## Y2Ti2O5Se2 (I4/mmm), at 600 K
r2SCAN meta-GGA results
frequency below which heat is carried in 100 nm grains (50%): 102 cm-1
frequency below which heat is carried in 100 nm grains (90%): 352 cm-1

## As1 Li1 O3 (#15), temp. 300 K
r2SCAN meta-GGA results
frequency below which heat is carried in 100 nm grains (50%): 64 cm-1

## α-Li$_{3}$Sb, temp. 300 K
r2SCAN meta-GGA results
frequency below which heat is carried in 100 nm grains (50%): 62 cm-1
frequency below which heat is carried in 100 nm grains (90%): 100 cm-1

## yttrium silver chromium oxide (YAgCr$_{2}$O$_{8}$) (#119), temp. 300 K
r2SCAN meta-GGA results
frequency below which heat is carried in 100 nm grains (50%): 58 cm-1
frequency below which heat is carried in 100 nm grains (90%): 165 cm-1

## silver nickel fluoride (AgNiF$_{6}$) (#14), temp. 600 K
r²SCAN+U results
frequency below which heat is carried in 100 nm grains (50%): 68 cm-1
frequency below which heat is carried in 100 nm grains (90%): 164 cm-1

## lithium tungsten nitride (Li$_{6}$WN$_{4}$) (#137), temp. 300 K
r2SCAN meta-GGA results
frequency below which heat is carried in 100 nm grains (50%): 95 cm-1
frequency below which heat is carried in 100 nm grains (90%): 351 cm-1

## zinc titanium oxide (Zn$_{2}$Ti$_{3}$O$_{8}$) (#212), temp. 300 K
r2SCAN meta-GGA results
frequency below which heat is carried in 100 nm grains (50%): 61 cm-1
frequency below which heat is carried in 100 nm grains (90%): 125 cm-1

## Ba1 Ca1 O9 P2 V1 (#14), temp. 300 K
r²SCAN+U results
frequency below which heat is carried in 100 nm grains (50%): 55 cm-1
frequency below which heat is carried in 100 nm grains (90%): 334 cm-1

## ε-VO(PO$_{4}$) (#9), temp. 600 K
r2SCAN meta-GGA results
frequency below which heat is carried in 100 nm grains (50%): 86 cm-1
frequency below which heat is carried in 100 nm grains (90%): 407 cm-1

## BaSiO3 (C2/c), at 300 K
r2SCAN meta-GGA results
frequency below which heat is carried in 100 nm grains (50%): 52 cm-1
frequency below which heat is carried in 100 nm grains (90%): 151 cm-1

## spinel MgFe$_{2}$O$_{4}$, temp. 300 K
r²SCAN+U results
frequency below which heat is carried in 100 nm grains (50%): 107 cm-1
frequency below which heat is carried in 100 nm grains (90%): 281 cm-1

## Cu1 O4 S1 (#15), temp. 600 K
r2SCAN meta-GGA results
frequency below which heat is carried in 100 nm grains (50%): 61 cm-1
frequency below which heat is carried in 100 nm grains (90%): 255 cm-1